Computed values

crystal & space group & case & functional & remark & ΔHf (EF = E_VBM + Eg/2) [eV] \\
\hline
ordered Ga0.5Al0.5Sb & I-42d, no. 122 & Pm_{Ga} center, in the growth environment that most promotes this defect & r2SCAN+rVV10 with HSE06 band edges & - & 2.44 \\
strontium gallium oxide (Sr5Ga6O14) & P21/c, no. 14 & F_{O} center, Wyckoff position 4e (0.11, 0.72, 0.91), at the chemical potential limit most favorable to the defect & r2SCAN with HSE06 band edges & - & 0.40 \\
BaZr4(PO4)6 & R-3, no. 148 & Cl_{O} center, Wyckoff site 18f, x = 0.07, y = 0.22, z = 0.7, optimal growth conditions for forming this defect & r2SCAN with HSE06 band edges & - & 1.04 \\
ordered Ca3BiAs0.5P0.5 & P21/c, no. 14 & C_{P} center, in the growth environment that most promotes this defect & r2SCAN+rVV10 with HSE06 band edges & further charges may be stable & 2.42 \\
Ag2GeO3 & P212121, no. 19 & H_{i} center, equilibrated with the crystal's decomposition phases & r2SCAN with HSE06 band edges & - & 0.65 \\
chalcopyrite BeSiN2 & - & Va_{N} center, in the growth environment that most promotes this defect & r2SCAN with HSE06 band edges & - & 1.42 \\
bismuth copper sulfide (Bi4Cu4S9) & Pnma, no. 62 & Br_{S} center, 4c site (0.03, 0.25, 0.88), most favorable growth conditions for this defect & r2SCAN with HSE06 band edges & further charges may be stable & 0.51 \\
CuAu-I In0.5Al0.5As & - & Si_{Al} center, in the growth environment that most promotes this defect & r2SCAN+rVV10 with HSE06 band edges & - & 0.41 \\
strontium titanium oxide (Sr6TiO8) & Fm-3m, no. 225 & Ho_{Sr} center, in the growth environment that most promotes this defect & r2SCAN with HSE06 band edges & further charges may be stable & -1.19 \\
LaSb5O12 & R-3m & O vacancy, site 18h at 0.13 0.87 0.72, in the growth that favours it most & r2SCAN with HSE06 band edges & further charges may be stable & 1.41 \\
monoclinic WO3 & P21/c & interstitial Li, in the growth that favours it most & r2SCAN with HSE06 band edges & - & -1.21 \\
aluminum telluride (Al2Te5) & C2/m, no. 12 & Va_{Al} center, in the growth environment that most promotes this defect & r2SCAN+rVV10 with HSE06 band edges & further charges may be stable & 0.69 \\